Calculated properties

Fe$_3$Cu (I4/mmm, no. 139) by PBEsol → frequency of the lowest Γ-point optical mode (negative values denote imaginary frequencies) 213.6 cm-1
coesite (SiO$_2$) (C2/c, no. 15), As-for-Si substitution (As$_\text{Si}$), 8f lattice site located at 0.22, 0.41, 0.46 by r²SCAN with HSE06 band edges → donor level (+/0) above E$_v$ 4.27 eV, donor level (+/0) below E$_c$ 3.44 eV, acceptor level (0/−) above E$_v$ 4.27 eV, acceptor level (0/−) below E$_c$ 3.44 eV
TiV$_3$O$_8$ (Cc, no. 9) by r²SCAN+U and HSE06 → elastic stiffness constant C$_{44}$ 59.2 GPa, elastic stiffness constant C$_{55}$ 50.2 GPa, elastic stiffness constant C$_{66}$ 53.9 GPa, elastic stiffness constant C$_{15}$ -3.8 GPa, elastic stiffness constant C$_{25}$ -8.1 GPa, elastic stiffness constant C$_{35}$ -9.0 GPa
La$_3$Ir$_2$O (C2/c, no. 15) by r²SCAN → real part of the relative permittivity at 633 nm 4.7, imaginary permittivity ε″ at 633 nm 14
Ag$_2$ZnGa (Imm2, no. 44) by r²SCAN → real part of the relative permittivity at 633 nm -18, imaginary permittivity ε″ at 633 nm 26
GaPOS$_3$ (P1, no. 1) by PBEsol → average ε$_∞$ 4.995, direction-averaged n(0) 2.235
calcium(001) in contact with dititanium nitride (101) by r²SCAN+rVV10 → work of interfacial separation per unit area 1.80 J m-2, work of adhesion W$_{ad}$ (at most 2γ_metal) 1.10 J m-2, Young–Dupré contact angle 0 deg, film–substrate separation 2.11 Å
SnGe$_2$F$_8$ (C2/m, no. 12) by r²SCAN+rVV10 (remark: has imaginary modes) → softest phonon mode frequency (negative if unstable) -30 cm-1, high-frequency edge of the phonon DOS 622 cm-1, highest zone-center longitudinal optical phonon frequency 622 cm-1
CoNi$_3$Al$_2$ (P2/m, no. 10) by r²SCAN → frequency of the lowest Γ-point optical mode (negative values denote imaginary frequencies) 111.6 cm-1
amorphous Sb31Se35Te34 by r²SCAN+rVV10 (remark: a learned potential made the glass) → harmonic vibrational heat capacity per unit mass at 100 K 0.185 J/(g K), harmonic vibrational heat capacity per unit mass at 150 K 0.207 J/(g K), harmonic vibrational heat capacity per unit mass at 200 K 0.216 J/(g K), harmonic vibrational heat capacity per unit mass at 250 K 0.221 J/(g K), harmonic vibrational heat capacity per unit mass at 300 K 0.223 J/(g K), harmonic vibrational heat capacity per unit mass at 400 K 0.226 J/(g K)
V$_3$Ru$_4$Zn (Pmmm, no. 47) by r²SCAN → net magnetic moment μ 0.1 μB/atom
Ca$_3$Sn$_2$S$_7$ (Ima2, no. 46) by r²SCAN+rVV10 → Sn 5s PDOS per atom integrated over occupied states 1.2, normalized first moment of the occupied Sn 5s projected density of states about the VBM -8.20 eV, Sn 5p PDOS per atom integrated over occupied states 2.0, S 3p PDOS per atom integrated over occupied states 5.0, normalized first moment of the occupied S 3p projected density of states about the VBM -1.78 eV
La$_2$SbTe$_3$ (P4/nmm, no. 129), (100) facet, 8.8 Å slab by r²SCAN → surface EA 4.4 eV
Fr$_2$CuMoCl$_6$ (Fm$\bar{3}$m, no. 225) by r²SCAN+U+rVV10 → chlorine electric field gradient (V$_{zz}$) 14.8 ×10²¹ V/m², EFG asymmetry parameter η at the Cl site 0.00, magnitude of C$_Q$(Cl) 29.3 MHz, highest Cl NQR frequency 14.7 MHz
YSc$_2$Pd$_2$ (P4/mbm, no. 127) by r²SCAN → bulk resistivity times mean free path along the axis where the product is largest 28.8 ×10⁻¹⁶ Ω m²
thallium uranium chloride Tl2UCl6 (P2_1/c) by r²SCAN+U → energy above hull (E$_{hull}$) 0.0 meV atom⁻¹, D$_{calc}$ 4.77 g/cm^3
Ca6Sb3O2 (I4/mmm) by r²SCAN+rVV10 → imaginary dielectric function ε$_2$ (interband only) at 3 eV 3.3, imaginary dielectric function ε$_2$ (interband only) at 5 eV 11
Sr6SbP3 (P21/m) by r²SCAN with spin–orbit coupling (remark: The undoped crystal's own electrons and holes change the coefficient by 10 μV/K or more up to 10¹⁸ per cm³ at 900 K, and the second set's often at heavier doping and lower temperature too. Those values hang on the gap, and on giving electrons and holes the same relaxation time. r2SCAN usually makes a gap too narrow. HSE06 gives these bands a gap of 1.28 eV) → σ/τ in the direction of maximum conductivity at zero doping and T = 600 K 0.00041 ×10¹⁸ per Ω m s, σ/τ in the direction of maximum conductivity at zero doping and T = 900 K 0.029 ×10¹⁸ per Ω m s, σ$_2$/τ (undoped, 600 K) 4.4e-05 ×10¹⁸ per Ω m s, σ$_2$/τ (undoped, 900 K) 0.0022 ×10¹⁸ per Ω m s, intrinsic conductivity per relaxation time σ/τ at 600 K along the least conductive axis 3.7e-05 ×10¹⁸ per Ω m s, intrinsic conductivity per relaxation time σ/τ at 900 K along the least conductive axis 0.0019 ×10¹⁸ per Ω m s
B$_2$SbAs (Cm, no. 8), +3% [100] uniaxial strain, lateral dimensions fixed by WC → calculated lowest direct bandgap 0.533 eV
Sc$_3$Zr$_4$Al (Immm, no. 71) by r²SCAN → mean imaginary dielectric constant ε₂ due to interband transitions at wavelengths of 800 to 2500 nm 36
La2RhSi (P21/m) by r²SCAN → volume-normalized absorption cross section of a small nanosphere in water (400–700 nm) 15 μm²/μm³, volume-normalized absorption cross section of a small nanosphere in water (700–1350 nm) 6.0 μm²/μm³
P6/mmm TaB2(10-11) on I-43m Ca4Al6O13(100), fit 2 by r²SCAN+rVV10 → minimum interfacial distance 1.95 Å, dipole potential step across the interface 1.05 eV
ScYAl2N4 (P2/m) by MACE-MPA-0+D3(BJ) (machine-learned potential) → formation energy from the elements -1.5 eV atom⁻¹
Y$_2$GaAlC (P4/mmm, no. 123) by vdW-DF2 → mean atomic volume 20 Å3/atom